Crystal  Symmetry  System  Theory  Remark  Result
Ba7Nb4MoO20  P3m1  -  DD-RSH-CAM with spin-orbit coupling  -  computed band-gap energy 5.3 eV
tetragonal SrLiNaSiO4  I-4, #82  (001)-plane biaxial strain: -1%  PBEsol  -  lowest Γ-point phonon frequency excluding acoustic modes (imaginary reported as negative) 142.7 cm⁻¹; one-third of the trace of the high-frequency dielectric tensor 3.027; n∞ (orientational average) 1.740; birefringence (ne − no) 0.025
hexagonal Mo3NbS4Se4  P-6m2, #187  neutral Se vacancy (next to 3 Mo), calculated in a cell of 36 atoms  PBEsol+DMFT  -  maximum long-time d-shell magnetic moment in the paramagnetic phase 0.224 μ_B; maximum short-time (τ = 0) d-shell moment 1.787 μ_B
monoclinic Np3Hg2KCl12  C2/m, #12  -  r²SCAN+U  -  ΔE_hull 199 meV atom⁻¹; density 3.13 g cm⁻³
SmIrGe2  Immm  -  r2SCAN  -  free-carrier plasma energy without interband screening 3.17 eV; lowest unscreened intraband plasma energy over electric-field directions 2.20 eV; lowest volume plasmon energy Ep 17.14 eV; solar energy absorption of an opaque layer 51 %; visible transmittance T_vis at a film thickness of 10 nm 30 %; energy width ΔE of the hyperbolic window 0.00 eV
monoclinic Hf4Te5S  C2/m, #12  -  r²SCAN+rVV10  -  ⟨ε2^inter⟩ (800–2500 nm) 8.8
Mg3HfSe2Br6  P21/c  -  PBEsol  -  mean distance d_avg of the 2 nearest atoms from the Mg site 2.521 Å
Sr5Ge2P6  Pbam  (100) surface, ending in half a plane of Sr over P, from the bulk band edges  r²SCAN+rVV10  -  surface ionization potential 2.7 eV
monoclinic LaTlP2Se6  P21/c, #14  -  r²SCAN+rVV10  -  mean net atomic charge of Tl from Bader analysis 0.61 e; mean net atomic charge of La from Bader analysis 1.87 e; mean net atomic charge of P from Bader analysis 0.41 e; mean net atomic charge of Se from Bader analysis -0.55 e
SrLaAuZn  P4mm  -  r2SCAN  -  free-carrier plasma energy without interband screening 3.66 eV; lowest unscreened intraband plasma energy over electric-field directions 2.42 eV; lowest volume plasmon energy Ep 11.29 eV; −Re(ε)/Im(ε) at a wavelength of 633 nm 0.68; solar energy absorption of an opaque layer 36 %; visible transmittance T_vis at a film thickness of 10 nm 37 %
trigonal ZrTi2HfN4  P3m1, #156  in the unit cell of HfTi2MoN4  revTPSS  -  computed band-gap energy 0.0 eV
orthorhombic NiCo3Ca4O4  Fmmm, #69  -  HSE06  doubtful: it includes the strain energy of another functional's geometry  E_f -1.4 eV per atom
trigonal RhAl2Ac3O9  P-3m1, #164  neutral Ac vacancy, Wyckoff 2d, x = 1/3, y = 2/3, z = 0.84, actinium-rich growth  r2SCAN  -  defect formation enthalpy ΔHf 9.0 eV
cubic Cd3MgTe4  P-43m, #215  -  r²SCAN+rVV10  -  average linear thermal expansion coefficient at 300 K 4.8 ×10⁻⁶ K⁻¹; average linear CTE (300–1000 K) 5.1 ×10⁻⁶ K⁻¹; full-QHA average linear expansion coefficient α at 300 K 5.0 ×10⁻⁶ K⁻¹; mode-averaged Grüneisen parameter ⟨γ⟩ at T = 300 K 0.50; thermal pressure coefficient γV at 300 K 0.59 MPa/K; relative volume increase due to zero-point motion 0.31 % of volume
Li2CaGeO4  I-42m  -  r2SCAN  -  bulk modulus K 93 GPa
kesterite ZnAg2GeS4  I-4, #82  -  r2SCAN  -  Vzz at the Zn nucleus -0.52 ×10²¹ V/m²; ηQ(Zn) 0.00; absolute value of the nuclear quadrupole coupling constant of zinc 1.53 MHz; maximum zinc nuclear quadrupole resonance (NQR) frequency 0.458 MHz; Vzz at the Ge nucleus -0.024 ×10²¹ V/m²; ηQ(Ge) 0.00